Simulation summary

Task: estimate the r²SCAN+U result for barium pyrovanadate (Ba₂V₂O₇) (P1̄) (remark: not an altermagnet).
Answer: degree of spin polarisation of a current flowing in the best direction 0.00 %, maximum altermagnetic spin splitting 0.00 eV and average altermagnetic (AM) splitting of opposite-spin bands 0.000 eV

Q: What does DFT-r2SCAN give for DyFe6Ga6 (Immm) (remark: not an altermagnet)?
A: The degree of spin polarisation of a current flowing in the best direction is 0.00 %, the maximum altermagnetic spin splitting is 0.00 eV and the average altermagnetic (AM) splitting of opposite-spin bands is 0.000 eV.

Q: What does r²SCAN+U give for Ca₂CrO₄ (Pna2₁) (remark: not an altermagnet)?
A: The degree of spin polarisation of a current flowing in the best direction is 0.00 %, the maximum altermagnetic spin splitting is 0.00 eV and the average altermagnetic (AM) splitting of opposite-spin bands is 0.000 eV.